r2SCAN+rVV10 predicts that BiCuSe2 (Fd-3m) has a conventional cell volume of 1410 Å³ and a number of atoms in the cell of 64.